Computed values

Q: What does r²SCAN give for Li5OsIrSi3 [R3m, rhombohedral]?
A: The cell volume V (hexagonal axes, Z = 3) is 439.8 Å³.

Task: estimate the LDA result for ordered Mg0.5Zn0.5Te [R-3m, rhombohedral].
Answer: unit cell volume (hexagonal axes) 290.8 Å³ and number of atoms in the cell 12

Q: What does PBEsol give for Mg2ScAg3 [P4/mmm, tetragonal]?
A: The cell volume is 109.8 Å³, the number of formula units Z is 1 and the volume per atom is 18.29 Å³.

Task: estimate the r2SCAN+rVV10 result for SnPtS2Te2 [P3m1, trigonal] (remark: doubtful: it relaxed to a cell whose proportions differ from the given one's by over 8%).
Answer: unit cell volume 152.3 Å³ and number of atoms in the cell 6

Task: estimate the r²SCAN result for CaNb2Ga4 [I4/mmm].
Answer: cell volume V 255.4 Å³ and number of formula units Z 2

Task: estimate the r²SCAN result for TaCuSi [P4/nmm, tetragonal].
Answer: conventional cell volume (Z = 2) 82.62 Å³ and volume per atom 13.77 Å³

Q: What does r2SCAN+D3(BJ) give for Ga2SeS [P2/m]?
A: The conventional cell volume (8 atoms) is 185.0 Å³.

Q: What does PBE give for Pt5InAl [P4/mmm]?
A: The unit cell volume (Z = 1) is 116.8 Å³.

Q: What does PBE+U give for Gd3Ir4As4 [I-43m, cubic]?
A: The cell volume (Z = 2) is 455.8 Å³ and the volume per atom is 20.72 Å³.

Q: What does r²SCAN give for tungsten [Im-3m, cubic]?
A: The unit cell volume is 31.94 Å³ and the number of atoms in the cell is 2.

Task: estimate the PBE result for AgCr2Se3Br [R-3m, rhombohedral].
Answer: cell volume V (hexagonal axes, Z = 6) 962.2 Å³

Q: What does r²SCAN give for InZr2Te4 [C2/m]?
A: The unit cell volume (Z = 2) is 476.3 Å³ and the volume per atom is 34.02 Å³.

Q: What does r2SCAN+rVV10 give for BaPd2S3 [P21/m]?
A: The unit cell volume is 281.5 Å³ and the number of atoms in the cell is 12.

Task: estimate the HSE06+D3 result for Cu2BeGeSe4 [I-42m, tetragonal].
Answer: volume of the unit cell (Z = 2) 312.5 Å³

Q: What does r2SCAN+rVV10 give for B2 cadmium selenide?
A: The conventional cell volume (Z = 1) is 43.24 Å³.

Task: estimate the SOGGA11 result for ordered Sc0.5Ga0.5N [P4/nmm, tetragonal].
Answer: unit cell volume (8 atoms) 84.06 Å³ and volume per atom 10.51 Å³

Task: estimate the r2SCAN+D4 result for dysprosium gallium garnet (Dy3Ga5O12).
Answer: unit-cell volume (160 atoms) 1832 Å³ and volume per atom 11.45 Å³

Q: What does PET-OMat-S (machine-learned potential) give for Ga3Pb [Pm-3m, cubic]?
A: The volume of the unit cell (4 atoms) is 91.61 Å³.

Task: estimate the PBEsol result for Ba2Zn3Ag [R-3m, rhombohedral].
Answer: unit cell volume (hexagonal axes, Z = 3) 432.0 Å³

Q: What does r²SCAN give for Hf2Ni2Sn [Pmn21, orthorhombic]?
A: The unit cell volume (20 atoms) is 356.8 Å³ and the volume per atom is 17.84 Å³.

Q: What does PET-OMat-S (machine-learned potential) give for MgPd3 [P63/mmc, hexagonal]?
A: The cell volume V (Z = 2) is 125.3 Å³.

Task: estimate the r²SCAN result for TaCoPtZn [I-4m2, tetragonal].
Answer: unit-cell volume 111.5 Å³, number of atoms in the cell 8 and volume per atom 13.94 Å³

Task: estimate the PBEsol result for NaBaAs [F-43m, cubic].
Answer: volume of the unit cell (Z = 4) 406.3 Å³ and volume per atom 33.85 Å³

Task: estimate the PET-OMAD-S (machine-learned potential) result for LiCd2ScTe4 [I-42m, tetragonal].
Answer: unit cell volume (Z = 2) 533.1 Å³ and volume per atom 33.32 Å³